r2SCAN+rVV10 gives amorphous Al61P17B14Si8 oxide (remark: a learned potential made the glass) a harmonic heat capacity at 500 K of 1.02 J/(g K) and a harmonic heat capacity at 600 K of 1.08 J/(g K). r2SCAN+rVV10 gives an InGaP$_2$(100) (P-4m2) [zincblende (110)]/AlGaAs$_2$(100) (P-4m2) [zincblende (110)] stack a work of separation per unit interface area of 2.00 J m-2, a minimum distance across the interface of 2.36 angstrom and an interface dipole energy of 0.23 eV. r2SCAN+rVV10 gives Gd$_4$Al$_4$O$_{11}$ [Pm] a compression modulus of 186 GPa. r2SCAN meta-GGA predicts that Ca$_5$Rh$_{19}$P$_{12}$ [P-62m] has a formation enthalpy of -1.03 eV/atom.